crystal, symmetry, system, functional, remark, formation energy from the elements [eV per atom], lab value
calcium fluoroberyllate (CaBeF₄), I4̄2m, -, GGA-PBE, -, -3.6, -
Na2AlMoF6, I4/mmm, -, r2SCAN+U, -, -2.7, -
Cd₄Te₃Se, Cm, -, GGA-PBEsol, -, -0.4, -
Ni₂Pd₂As₃Te₂, R3m, -, r²SCAN, -, -0.3, -
ZnMnTc2O6, R3, -, r²SCAN, -, -1.7, -
LaLi, Pm3̄m, -, LDA, -, 0.2, -
NdOs2Ir2B4, P-4, -, r2SCAN+rVV10, -, -0.5, -
NaTaWB6, R-3m, -, r²SCAN, -, -0.4, -
MgPb2S2Se, I4/mmm, -, LDA, doubtful: it includes the strain energy of another functional's geometry, -0.8, -
KRh₂Pb₂, I4/mmm, -, GGA-PBE, -, 0.0, -
Sr2Sb2O2S3, P2/c, -, r²SCAN, -, -1.7, -
2H-NbSe2, P63/mmc, "sheet, 1 layer", r2SCAN+D3(BJ), -, -0.9, -
HBO2, Cc, -, r2SCAN0, -, -2.0, HBO2 (phase not stated): formation enthalpy -794.25 kJ/mol (298.15 K)
ThPtSb, P6₃mc, -, r²SCAN, -, -1.2, -
Pb2ZnSi2O7, P-421m, -, r²SCAN, -, -2.3, -
LiCa₃F₆, R3̄m, -, rev-vdW-DF2, -, -3.6, -
Li₂PoO₃, C2/c, -, r²SCAN, -, -1.5, -
AlGePo, R3̄m, -, rev-vdW-DF2, -, -0.1, -
sodium iodide (NaI), P6₃/mmc, -, r²SCAN, -, -1.4, NaI (Fm-3m): formation enthalpy -288 kJ/mol (298 K)
WTiN, Pmn2₁, -, GGA-PBEsol, -, -1.0, -
HgCl2, P-3m1, -, rev-vdW-DF2, -, -0.7, HgCl2 (Pnma): formation enthalpy -230 kJ/mol (298 K)
molybdenum dihydride (MoH₂), Fm3̄m, -, r²SCAN, -, 0.1, -
Hf₃MoAl₂N₂, P3m1, -, MACE-MPA-0 (machine-learned potential), -, -0.9, -
LaOBr₃, Cmc2₁, -, r2SCAN+rVV10, -, -1.9, -